Computed values

Compound; Space group; Case; Functional; Result
Ba2Ru2Sb4Zn; P4/nmm; -; r2SCAN meta-GGA; heat of formation -0.54 eV/atom
hexagonal La2O2S; P-3m1; on the r2SCAN structure; r2SCAN0; computed lowest direct bandgap 5.34 eV